Compound & Symmetry & Theory & Result \\
\hline
Sr$_{11}$Ca & #123 & DFT-r2SCAN & B 12.2 GPa \\
ScIrH$_3$ & #63 & DFT-HSE06 & calculated band gap including spin-orbit coupling 0.00 eV \\